Calculated properties

## B8Co2LuMg (space group #38)
PET-OMat, quasi-harmonic to first order, at constant pressure, on a structure that the potential relaxed and DFT didn't results
heat capacity at constant pressure at 300 K by a learned potential: 199 J/(mol K)

## AgCaHg (space group #189)
PET-OMAD, quasi-harmonic to first order, at constant pressure (on a structure that the potential relaxed and DFT didn't) results
heat capacity at constant pressure at 300 K by a learned potential: 76.5 J/(mol K)

## AgCaPb (space group #189)
PET-OMAD, quasi-harmonic to first order, at constant pressure (on a structure that the potential relaxed and DFT didn't) results
heat capacity at constant pressure at 300 K by a learned potential: 78.3 J/(mol K)

## BiCdLi (space group #216)
PET-OMAD, quasi-harmonic to first order, at constant pressure (on a structure that the potential relaxed and DFT didn't) results
heat capacity at constant pressure at 300 K by a learned potential: 73.5 J/(mol K)

## NiPtAl3 (space group P-3m1)
a learned potential, quasi-harmonic to first order, at constant pressure, on a structure that the potential relaxed and DFT didn't results
heat capacity at constant pressure at 300 K by a learned potential: 113.0 J/(mol K)

## BaO7U2 (space group #141)
PET-OMat, quasi-harmonic to first order, at constant pressure (on a structure that the potential relaxed and DFT didn't) results
heat capacity at constant pressure at 300 K by a learned potential: 207 J/(mol K)

## ordered Ta0.5Nb0.5P4 (space group #5)
a learned potential, quasi-harmonic to first order, at constant pressure, on a structure that the potential relaxed and DFT didn't results
heat capacity at constant pressure at 300 K by a learned potential: 104.5 J/(mol K)

## FeO4P (space group #82)
PET-OMat, quasi-harmonic to first order, at constant pressure (on a structure that the potential relaxed and DFT didn't) results
heat capacity at constant pressure at 300 K by a learned potential: 100.8 J/(mol K)

## NiSb3Ti2Zr3 (space group #193)
a learned potential, quasi-harmonic to first order, at constant pressure, on a structure that the potential relaxed and DFT didn't results
heat capacity at constant pressure at 300 K by a learned potential: 215.1 J/(mol K)

## AsNi3Tl (space group #187)
a learned potential, quasi-harmonic to first order, at constant pressure, on a structure that the potential relaxed and DFT didn't results
heat capacity at constant pressure at 300 K by a learned potential: 122.5 J/(mol K)

## BNbNi (space group #62)
a learned potential, quasi-harmonic to first order, at constant pressure, on a structure that the potential relaxed and DFT didn't results
heat capacity at constant pressure at 300 K by a learned potential: 61.5 J/(mol K)

## CaN2Ta (space group #166)
a learned potential, quasi-harmonic to first order, at constant pressure, on a structure that the potential relaxed and DFT didn't results
heat capacity at constant pressure at 300 K by a learned potential: 79.2 J/(mol K)

## DyNaPb2 (space group #123)
PET-OMat, quasi-harmonic to first order, at constant pressure (on a structure that the potential relaxed and DFT didn't) results
heat capacity at constant pressure at 300 K by a learned potential: 105.2 J/(mol K)

## Cr2MgO4 (space group #227)
PET-OMat, quasi-harmonic to first order, at constant pressure, on a structure that the potential relaxed and DFT didn't results
heat capacity at constant pressure at 300 K by a learned potential: 128.1 J/(mol K)
experimental value: heat capacity = 126.8 J/(mol K) (298 K)

## La3Te4 (space group #220)
a learned potential, quasi-harmonic to first order, at constant pressure, on a structure that the potential relaxed and DFT didn't results
heat capacity at constant pressure at 300 K by a learned potential: 175.7 J/(mol K)

## Mg2Ir3Si (space group P63/mmc)
a learned potential, quasi-harmonic to first order, at constant pressure, on a structure that the potential relaxed and DFT didn't results
heat capacity at constant pressure at 300 K by a learned potential: 142.2 J/(mol K)

## MgRhSn (space group F-43m)
a learned potential, quasi-harmonic to first order, at constant pressure, on a structure that the potential relaxed and DFT didn't results
heat capacity at constant pressure at 300 K by a learned potential: 71.7 J/(mol K)

## Cu2MgPr (space group #194)
a learned potential, quasi-harmonic to first order, at constant pressure, on a structure that the potential relaxed and DFT didn't results
heat capacity at constant pressure at 300 K by a learned potential: 98.0 J/(mol K)

## ZrAs (space group P63/mmc)
a learned potential, quasi-harmonic to first order, at constant pressure, on a structure that the potential relaxed and DFT didn't results
heat capacity at constant pressure at 300 K by a learned potential: 47.2 J/(mol K)

## Cr3Ir4O14 (space group #136)
a learned potential, quasi-harmonic to first order, at constant pressure, on a structure that the potential relaxed and DFT didn't results
heat capacity at constant pressure at 300 K by a learned potential: 368 J/(mol K)

## Dy2HgSn (space group #225)
a learned potential, quasi-harmonic to first order, at constant pressure, on a structure that the potential relaxed and DFT didn't results
heat capacity at constant pressure at 300 K by a learned potential: 100.8 J/(mol K)

## GeMnNi2O6 (space group #146)
PET-OMat, quasi-harmonic to first order, at constant pressure (on a structure that the potential relaxed and DFT didn't) results
heat capacity at constant pressure at 300 K by a learned potential: 190 J/(mol K)

## OsSb2V13 (space group #202)
a learned potential, quasi-harmonic to first order, at constant pressure, on a structure that the potential relaxed and DFT didn't results
heat capacity at constant pressure at 300 K by a learned potential: 370 J/(mol K)

## CaGeN2 (space group #33)
a learned potential, quasi-harmonic to first order, at constant pressure, on a structure that the potential relaxed and DFT didn't results
heat capacity at constant pressure at 300 K by a learned potential: 73.6 J/(mol K)